DFT results

Calculations on rhombohedral Ge2Si2Sn [#160] with DFT (r2SCAN) yield a cell volume (hexagonal axes) of 718.9 Å³ and a number of formula units Z of 6.
With PET-OMat-S (machine-learned potential), we obtain for orthorhombic AlC2Hf7N2 [#25] a volume of the unit cell of 185.6 Å³ and a number of formula units Z of 1.
With DFT (r2SCAN), we obtain for tetragonal GeS2 [#122] a unit cell volume of 290.6 Å³ and a number of atoms in the cell of 12.
Calculations on BaSb2O6 [P-31m] with DFT (r2SCAN) yield a unit-cell volume (9 atoms) of 142.3 Å³.
Calculations on beta-N4Si3 [#176] with DFT-PBEsol yield a volume of the unit cell of 146.7 Å³, a number of formula units Z of 2 and a volume per atom of 10.48 Å³.
With DFT (r2SCAN), we obtain for Pd4CuSn [C2/m] a unit cell volume of 182.5 Å³, a number of formula units Z of 2 and a volume per atom of 15.21 Å³.
With SG4, we obtain for tetragonal AgAu15Sn4 [#123] a cell volume (Z = 1) of 361.2 Å³ and a volume per atom of 18.06 Å³.
Calculations on Sr2TiSnO6 [P4/mmm] with SevenNet-0 (machine-learned potential) yield a unit cell volume of 130.8 Å³, a number of atoms in the cell of 10 and a volume per atom of 13.08 Å³.
With DFT-PBEsol, we obtain for tetragonal CdTi [#129] a unit cell volume (4 atoms) of 72.96 Å³ and a volume per atom of 18.24 Å³.
With PBE+D3(BJ), we obtain for monoclinic Ga4S2SeTe3 [#8] a unit cell volume of 469.8 Å³ and a number of formula units Z of 2.
With DFT-PBE, we obtain for B2 RhZr a cell volume of 35.79 Å³ and a number of atoms in the cell of 2.
With DFT (r2SCAN), we obtain for hexagonal AlN2Nb [#186] a volume of the conventional unit cell (Z = 2) of 85.36 Å³ and a volume per atom of 10.67 Å³.
With DFT (r2SCAN), we obtain for Rh8Pt [I4/mmm] a cell volume V of 250.0 Å³ and a number of atoms in the cell of 18.
Calculations on monoclinic Ag2F7Hf [#15] with DFT (r2SCAN) yield a cell volume of 476.4 Å³ and a number of atoms in the cell of 40.
Calculations on CaAl2Sb2 [R-3m] with PET-OMAD-S (machine-learned potential) yield a cell volume V (hexagonal axes, Z = 3) of 417.5 Å³.
Calculations on tetragonal Al4CoNiRh2 [#123] with DFT-PBEsol yield a cell volume (8 atoms) of 99.41 Å³.